HSE06 gives KNaOsO4 (I-4, tetragonal) a calculated direct band gap of 2.78 eV, a calculated band gap in the presence of spin-orbit coupling of 2.54 eV and a calculated direct gap E_g,dir with spin-orbit coupling included of 2.71 eV.
HSE06 gives VSi2O6 (C2/c, monoclinic) a calculated direct band gap of 2.65 eV.
HSE06 gives Cs2Na2BaF7 (C2/m) a calculated direct band gap of 1.00 eV.
HSE06 gives Cs8O(N3)3(SeO4)F (P1, triclinic) a calculated direct band gap of 3.15 eV and a calculated band gap in the presence of spin-orbit coupling of 3.14 eV.
HSE06 predicts that Ga2HfF6 (P4_2/mnm, tetragonal) has a calculated direct band gap of 5.13 eV, a calculated band gap in the presence of spin-orbit coupling of 4.75 eV and a calculated direct gap E_g,dir with spin-orbit coupling included of 5.12 eV.
r2SCAN+rVV10 predicts that C4H12BKO12Sr (P1, triclinic) has a calculated direct band gap of 4.87 eV.
HSE06 predicts that Ag2TaNbO6 (R3) has a calculated direct band gap of 3.39 eV.
r2SCAN+rVV10 gives CsAg2NbCl8 (P-1, triclinic) a calculated direct band gap of 0.39 eV.
HSE06 gives SmTbN2 (R-3m, rhombohedral) (remark: 4f levels left out) a calculated direct band gap of 1.01 eV.
HSE06 gives Cs4FeO3 (P-1, triclinic) a calculated direct band gap of 2.55 eV.
HSE06 gives YbZn2(PO4)2 (P-1, triclinic) a calculated direct band gap of 1.03 eV.
HSE06 gives C7H8OS2 (Pca2_1, orthorhombic) a calculated direct band gap of 3.63 eV and a calculated band gap in the presence of spin-orbit coupling of 3.63 eV.
r2SCAN gives CsGaHP3O10 (Pca2_1, orthorhombic) a calculated direct band gap of 5.87 eV.
HSE06 predicts that scheelite ErCrO4 (remark: 4f levels left out) has a calculated direct band gap of 2.63 eV.
HSE06 predicts that LaAg2MnCl8 (P-1, triclinic) has a calculated direct band gap of 1.58 eV.
r2SCAN+rVV10 gives ZnPt(NH3)4(C2O4)2·4H2O (Immm) a calculated direct band gap of 3.54 eV and a calculated band gap in the presence of spin-orbit coupling of 3.18 eV.